DFT results

## RbCu2VS4 (rubidium copper vanadium sulfide) [#40], p-type transport
HSE06 + SOC results
thermoelectric power at 900 K and a carrier density of 1e+18 cm⁻³: 785 μV K⁻¹
thermoelectric power at 900 K and a carrier density of 1e+19 cm⁻³: 587 μV K⁻¹
thermoelectric power at 900 K and a carrier density of 1e+20 cm⁻³: 389 μV K⁻¹
thermoelectric power at 900 K and a carrier density of 1e+21 cm⁻³: 195 μV K⁻¹

## La2BiN (lanthanum bismuth nitride) [#129], (101) face, outermost layer Bi, subsurface La
r²SCAN+rVV10 results
change in distance of the outermost Bi atoms from the slab midplane on relaxation: -0.07 angstrom

## Ge1 Sc1 Se3 Tl1 [#11]
r²SCAN+rVV10 results
mean Bader basin volume V_Bader of Tl: 30.2 Å3
mean Bader basin volume V_Bader of Sc: 10.7 Å3
mean Bader basin volume V_Bader of Ge: 18.4 Å3
mean Bader basin volume V_Bader of Se: 32.6 Å3

## B18 Si4 Ta14 Ti2 W1 [#65], element: Si
r2SCAN meta-GGA results
E_surf for the lowest-energy termination of the most easily formed face: 2.69 J m⁻²
Φ (lowest-energy face, lowest-energy termination): 4.51 eV
silicon share of the lowest-energy facet viewed down the surface normal: 78 %

## Ca-Ni-Zn compound CaNi2Zn2 [#139]
r2SCAN meta-GGA results
L* (CIELAB colour): 82
CIE 1976 a* coordinate: 0.00
b* coordinate in CIELAB colour space: 7
C* (CIELAB color): 7

## Al1 P1 S1 Zn1 [#160], free carriers (electrons)
HSE06 + SOC results
maximum power factor per unit relaxation time (PF/τ) at 300 K: 8.7 ×10¹⁰ W/(m K² s)
maximum power factor per unit relaxation time (PF/τ) at 600 K: 27 ×10¹⁰ W/(m K² s)
maximum power factor per unit relaxation time (PF/τ) at 900 K: 54 ×10¹⁰ W/(m K² s)

## As2 Ca4 S1 (100) surface [#122]
HSE06, as a correction to r²SCAN+rVV10 results
HSE06 E_vac − E_VBM at the most stable surface: 3.77 eV
surface HSE06 electron affinity: 1.38 eV

## Ca2VO4Cl [Pbcm], Ca on V's site
r²SCAN with HSE06 band edges results
zero-phonon line energy E_ZPL for capture of a hole by the defect with charge -1: 2.49 eV
Franck–Condon relaxation energy on hole trapping by the -1 charge state: 1.50 eV
emission peak energy for radiative hole capture in charge state -1: 1.00 eV
emission bandwidth at 300 K for hole capture by a center of charge -1: 0.67 eV

## MnIn2HfO6 (manganese indium hafnium oxide) [#146]
r²SCAN+U results
me* in the ab plane: 0.33 m_0
electron effective mass along c: 0.35 m_0

## Y2RhAl8 [P4/mmm], Zn substituting for Al (site 3 of 3), 12.5% Zn
DFT-LDA results
density of states within about 0.4 eV of the Fermi energy: 0.289 states/eV per atom

## V-Ni-Ir-Pt compound VNiIrPt [#47]
HISS results
total magnetic moment per atom: 0.6 μ_B/atom

## Ag1 Cu1 In2 Se2 Te2 [#5]
HSE06 hybrid DFT results
volume: 29 Å³/atom

## Ni2In-type CaF2
r2SCAN meta-GGA results
electron DOS effective mass: 0.68 m_0
effective density of states for electrons at T = 300 K: 1.4e+19 per cm³
energy distance from the lowest conduction band to the next: 1.14 eV
effective mass of a hole (m*h): 2.6 m_0
density-of-states mass md* for holes: 4.0 m_0
valence-band effective DOS at 300 K: 2e+20 per cm³

## Y-Sc compound YSc2 [#166]
r2SCAN meta-GGA results
spectral extent of optical hyperbolicity: 0.00 eV
average interband ε₂ between 800 and 2500 nm: 33

## Sr3Fe2TcO9 [C2/m]
r²SCAN+U results
Sr 4d projected DOS at the Fermi level (states/eV per Sr atom): 0.032
Fe 3d projected DOS at the Fermi level (states/eV per Fe atom): 0.068
Tc 4d projected DOS at the Fermi level (states/eV per Tc atom): 1.50
O 2p projected DOS at the Fermi level (states/eV per O atom): 0.14

## Pd-Pt-Bi compound PdPtBi [#12]
r2SCAN meta-GGA results
elastic constant C11: 147 GPa
elastic constant C12: 85.1 GPa
elastic constant C13: 81.2 GPa
elastic constant C22: 123 GPa
elastic constant C23: 72.6 GPa
elastic constant C33: 88.6 GPa